DFT results

With r2SCAN+SOC, we obtain for holes in BaMg2(PO4)2 (R-3) a maximum S²σ/τ at 300 K of 15 ×10¹⁰ W/(m K² s), a maximum S²σ/τ at 600 K of 23 ×10¹⁰ W/(m K² s) and a maximum S²σ/τ at 900 K of 23 ×10¹⁰ W/(m K² s).
Calculations on positive charge carriers (holes) in WBa₂O₅ (Pnma, #62) with HSE06+SOC (remark: The holes are so heavy that they may hop rather than move in bands, which the calculation assumes) yield a maximum S²σ/τ at 300 K of 12 ×10¹⁰ W/(m K² s), a maximum S²σ/τ at 600 K of 13 ×10¹⁰ W/(m K² s) and a maximum S²σ/τ at 900 K of 13 ×10¹⁰ W/(m K² s).
With HSE06+SOC, we obtain for positive charge carriers (holes) in NbO₅As (P4/n, #85) a maximum S²σ/τ at 300 K of 27 ×10¹⁰ W/(m K² s), a maximum S²σ/τ at 600 K of 45 ×10¹⁰ W/(m K² s) and a maximum S²σ/τ at 900 K of 53 ×10¹⁰ W/(m K² s).
With r2SCAN+SOC, we obtain for conduction-band electrons in Ba₃IrC₃N₃ (P6₃/m, #176) (remark: The undoped crystal's own electrons and holes change the coefficient by 10 μV/K or more up to 10¹⁸ per cm³ at 600 K and up to 10¹⁹ at 900 K, and the second set's often at heavier doping and lower temperature too. Those values hang on the gap, and on giving electrons and holes the same relaxation time. r2SCAN usually makes a gap too narrow. HSE06 gives these bands a gap of 1.15 eV) a maximum S²σ/τ at 300 K of 3.9 ×10¹⁰ W/(m K² s), a maximum S²σ/τ at 600 K of 11 ×10¹⁰ W/(m K² s) and a maximum S²σ/τ at 900 K of 19 ×10¹⁰ W/(m K² s).
Calculations on electrons in MgS (R3m) with HSE06+SOC yield a maximum S²σ/τ at 300 K of 2.1 ×10¹⁰ W/(m K² s), a maximum S²σ/τ at 600 K of 6.0 ×10¹⁰ W/(m K² s) and a maximum S²σ/τ at 900 K of 11 ×10¹⁰ W/(m K² s).
Calculations on positive charge carriers (holes) in Sc₂Cu₂Ba₃O₅S₂ (I4/mmm, #139) with HSE06+SOC yield a maximum S²σ/τ at 300 K of 10 ×10¹⁰ W/(m K² s), a maximum S²σ/τ at 600 K of 19 ×10¹⁰ W/(m K² s) and a maximum S²σ/τ at 900 K of 27 ×10¹⁰ W/(m K² s).
With HSE06+SOC, we obtain for holes in AgMgInF6 (P42nm) a maximum S²σ/τ at 300 K of 28 ×10¹⁰ W/(m K² s), a maximum S²σ/τ at 600 K of 29 ×10¹⁰ W/(m K² s) and a maximum S²σ/τ at 900 K of 25 ×10¹⁰ W/(m K² s).
With r2SCAN+SOC, we obtain for positive charge carriers (holes) in rock-salt rubidium iodide (Fm-3m, #225) a maximum S²σ/τ at 300 K of 9.7 ×10¹⁰ W/(m K² s), a maximum S²σ/τ at 600 K of 25 ×10¹⁰ W/(m K² s) and a maximum S²σ/τ at 900 K of 32 ×10¹⁰ W/(m K² s).
Calculations on positive charge carriers (holes) in defect chalcopyrite cadmium indium telluride with HSE06+SOC yield a peak τ-scaled power factor σS²/τ at 300 K under the constraint abs(S) ≥ 100 μV K⁻¹ of 5.7 ×10¹⁰ W/(m K² s).
With r2SCAN+SOC, we obtain for conduction-band electrons in CsSiP₂O₇F (P2₁, #4) a maximum S²σ/τ at 300 K of 3.0 ×10¹⁰ W/(m K² s), a maximum S²σ/τ at 600 K of 8.1 ×10¹⁰ W/(m K² s) and a maximum S²σ/τ at 900 K of 14 ×10¹⁰ W/(m K² s).
Calculations on holes in Cd3BeTe4 (P-43m) with HSE06+SOC yield a maximum S²σ/τ at 300 K of 6.9 ×10¹⁰ W/(m K² s), a maximum S²σ/τ at 600 K of 19 ×10¹⁰ W/(m K² s) and a maximum S²σ/τ at 900 K of 35 ×10¹⁰ W/(m K² s).
Calculations on electrons in ScTaIr2Sb2 (Pmn21) with r2SCAN+SOC (remark: The undoped crystal's own electrons and holes change the coefficient by 10 μV/K or more up to 10¹⁹ per cm³ at 900 K, and the second set's often at heavier doping and lower temperature too. Those values hang on the gap, and on giving electrons and holes the same relaxation time. HSE06 gives these bands a gap of 1.12 eV) yield a peak τ-scaled power factor σS²/τ at 300 K under the constraint abs(S) ≥ 100 μV K⁻¹ of 3.5 ×10¹⁰ W/(m K² s).
With r2SCAN+SOC, we obtain for positive charge carriers (holes) in In₂Ag₂SiS₆ (Cc, #9) a peak τ-scaled power factor σS²/τ at 300 K under the constraint abs(S) ≥ 100 μV K⁻¹ of 5.3 ×10¹⁰ W/(m K² s).
With r2SCAN+U+SOC, we obtain for positive charge carriers (holes) in NiSrF₆ (R-3m, #166) a maximum S²σ/τ at 300 K of 10 ×10¹⁰ W/(m K² s), a maximum S²σ/τ at 600 K of 21 ×10¹⁰ W/(m K² s) and a maximum S²σ/τ at 900 K of 25 ×10¹⁰ W/(m K² s).
Calculations on conduction-band electrons in NbCoSr₂O₆ (Fm-3m, #225) with r2SCAN+U+SOC yield a maximum S²σ/τ at 300 K of 39 ×10¹⁰ W/(m K² s), a maximum S²σ/τ at 600 K of 69 ×10¹⁰ W/(m K² s) and a maximum S²σ/τ at 900 K of 94 ×10¹⁰ W/(m K² s).
Calculations on positive charge carriers (holes) in AgB₄O₆F (C2, #5) with HSE06+SOC (remark: The holes are so heavy that they may hop rather than move in bands, which the calculation assumes) yield a maximum S²σ/τ at 300 K of 8.5 ×10¹⁰ W/(m K² s), a maximum S²σ/τ at 600 K of 7.4 ×10¹⁰ W/(m K² s) and a maximum S²σ/τ at 900 K of 5.9 ×10¹⁰ W/(m K² s).
With HSE06+SOC, we obtain for electrons in BaZr(AsO4)2 (C2/m) a maximum S²σ/τ at 300 K of 7.5 ×10¹⁰ W/(m K² s), a maximum S²σ/τ at 600 K of 14 ×10¹⁰ W/(m K² s) and a maximum S²σ/τ at 900 K of 20 ×10¹⁰ W/(m K² s).
With r2SCAN+SOC, we obtain for conduction-band electrons in In₂SiTe₆ (C2/c, #15) (remark: The undoped crystal's own electrons and holes change the coefficient by 10 μV/K or more up to 10¹⁹ per cm³ at 900 K, and the second set's often at heavier doping and lower temperature too. Those values hang on the gap, and on giving electrons and holes the same relaxation time. r2SCAN usually makes a gap too narrow. HSE06 gives these bands a gap of 1.22 eV) a maximum S²σ/τ at 300 K of 12 ×10¹⁰ W/(m K² s), a maximum S²σ/τ at 600 K of 20 ×10¹⁰ W/(m K² s) and a maximum S²σ/τ at 900 K of 23 ×10¹⁰ W/(m K² s).
With hybrid DFT (HSE06), we obtain for electrons in Ba2PrSbO6 (Fm-3m) a peak τ-scaled power factor σS²/τ at 300 K under the constraint abs(S) ≥ 100 μV K⁻¹ of 2.5 ×10¹⁰ W/(m K² s) and a peak τ-scaled power factor σS²/τ at 600 K under the constraint abs(S) ≥ 100 μV K⁻¹ of 27 ×10¹⁰ W/(m K² s).
With r2SCAN+SOC, we obtain for holes in Sr3P14 (P21/c) a maximum S²σ/τ at 300 K of 13 ×10¹⁰ W/(m K² s) and a maximum S²σ/τ at 900 K of 21 ×10¹⁰ W/(m K² s).
With r2SCAN+SOC, we obtain for positive charge carriers (holes) in germanium monosulfide (P4/nmm, #129) (remark: The undoped crystal's own electrons and holes change the coefficient by 10 μV/K or more up to 10¹⁸ per cm³ at 900 K, and the second set's often at heavier doping and lower temperature too. Those values hang on the gap, and on giving electrons and holes the same relaxation time. r2SCAN usually makes a gap too narrow. HSE06 gives these bands a gap of 1.13 eV) a maximum S²σ/τ at 300 K of 32 ×10¹⁰ W/(m K² s), a maximum S²σ/τ at 600 K of 86 ×10¹⁰ W/(m K² s) and a maximum S²σ/τ at 900 K of 140 ×10¹⁰ W/(m K² s).
Calculations on positive charge carriers (holes) in RhSbAs (P2₁/c, #14) with r2SCAN+SOC (remark: The undoped crystal's own electrons and holes change the coefficient by 10 μV/K or more up to 10¹⁹ per cm³ at 600 K and up to 10²⁰ at 900 K, and the second set's often at heavier doping and lower temperature too. Those values hang on the gap, and on giving electrons and holes the same relaxation time. r2SCAN usually makes a gap too narrow. HSE06 gives these bands a gap of 0.59 eV) yield a peak τ-scaled power factor σS²/τ at 300 K under the constraint abs(S) ≥ 100 μV K⁻¹ of 26 ×10¹⁰ W/(m K² s).
Calculations on holes in YSeS (Immm) with HSE06+SOC yield a maximum S²σ/τ at 300 K of 11 ×10¹⁰ W/(m K² s), a maximum S²σ/τ at 600 K of 26 ×10¹⁰ W/(m K² s) and a maximum S²σ/τ at 900 K of 40 ×10¹⁰ W/(m K² s).
With r2SCAN+SOC, we obtain for conduction-band electrons in spinel tin nitride (remark: The undoped crystal's own electrons and holes change the coefficient by 10 μV/K or more up to 10¹⁸ per cm³ at 900 K, and the second set's often at heavier doping and lower temperature too. Those values hang on the gap, and on giving electrons and holes the same relaxation time. r2SCAN usually makes a gap too narrow. HSE06 gives these bands a gap of 1.64 eV) a maximum S²σ/τ at 300 K of 1.4 ×10¹⁰ W/(m K² s), a maximum S²σ/τ at 600 K of 3.8 ×10¹⁰ W/(m K² s) and a maximum S²σ/τ at 900 K of 6.8 ×10¹⁰ W/(m K² s).
Calculations on conduction-band electrons in ordered CuBSe₁.₅S₀.₅ (C2, #5) with HSE06+SOC yield a peak τ-scaled power factor σS²/τ at 300 K under the constraint abs(S) ≥ 100 μV K⁻¹ of 2.8 ×10¹⁰ W/(m K² s) and a peak τ-scaled power factor σS²/τ at 600 K under the constraint abs(S) ≥ 100 μV K⁻¹ of 22 ×10¹⁰ W/(m K² s).
Calculations on positive charge carriers (holes) in Ca₂Sb₂O₂Se₃ (C2/m, #12) with HSE06+SOC yield a peak τ-scaled power factor σS²/τ at 300 K under the constraint abs(S) ≥ 100 μV K⁻¹ of 3.7 ×10¹⁰ W/(m K² s), a peak τ-scaled power factor σS²/τ at 600 K under the constraint abs(S) ≥ 100 μV K⁻¹ of 13 ×10¹⁰ W/(m K² s) and a peak τ-scaled power factor σS²/τ at 900 K under the constraint abs(S) ≥ 100 μV K⁻¹ of 37 ×10¹⁰ W/(m K² s).
Calculations on electrons in GeB4O7 (Pmn21) with r2SCAN+SOC yield a maximum S²σ/τ at 300 K of 3.8 ×10¹⁰ W/(m K² s), a maximum S²σ/τ at 600 K of 9.9 ×10¹⁰ W/(m K² s) and a maximum S²σ/τ at 900 K of 16 ×10¹⁰ W/(m K² s).
With r2SCAN+SOC, we obtain for electrons in CaSeO4 (I41/a) a peak τ-scaled power factor σS²/τ at 900 K under the constraint abs(S) ≥ 100 μV K⁻¹ of 15 ×10¹⁰ W/(m K² s).
With r2SCAN+SOC, we obtain for holes in Cu2MgSnTe4 (I-4) (remark: The undoped crystal's own electrons and holes change the coefficient by 10 μV/K or more up to 10¹⁹ per cm³ at 300 K, up to 10²⁰ at 600 K and up to 10²⁰ at 900 K, and the second set's often at heavier doping and lower temperature too. Those values, of which some even have their sign reversed, hang on the gap, and on giving electrons and holes the same relaxation time. r2SCAN usually makes a gap too narrow. HSE06 gives these bands a gap of 0.54 eV) a peak τ-scaled power factor σS²/τ at 600 K under the constraint abs(S) ≥ 100 μV K⁻¹ of 18 ×10¹⁰ W/(m K² s).
Calculations on positive charge carriers (holes) in stannite HgCu₂SiTe₄ (I-42m, #121) with r2SCAN+SOC (remark: The undoped crystal's own electrons and holes change the coefficient by 10 μV/K or more up to 10¹⁸ per cm³ at 300 K, up to 10¹⁹ at 600 K and up to 10²⁰ at 900 K, and the second set's often at heavier doping and lower temperature too. Those values, of which some even have their sign reversed, hang on the gap, and on giving electrons and holes the same relaxation time. r2SCAN usually makes a gap too narrow. HSE06 gives these bands a gap of 0.65 eV) yield a maximum S²σ/τ at 300 K of 4.9 ×10¹⁰ W/(m K² s), a maximum S²σ/τ at 600 K of 19 ×10¹⁰ W/(m K² s) and a maximum S²σ/τ at 900 K of 39 ×10¹⁰ W/(m K² s).
Calculations on positive charge carriers (holes) in BeZnTe₂ (P-4m2, #115) with HSE06+SOC yield a peak τ-scaled power factor σS²/τ at 300 K under the constraint abs(S) ≥ 100 μV K⁻¹ of 5.1 ×10¹⁰ W/(m K² s).
Calculations on conduction-band electrons in aluminum niobate (Pbcn, #60) with HSE06+SOC yield a maximum S²σ/τ at 300 K of 13 ×10¹⁰ W/(m K² s), a maximum S²σ/τ at 600 K of 26 ×10¹⁰ W/(m K² s) and a maximum S²σ/τ at 900 K of 35 ×10¹⁰ W/(m K² s).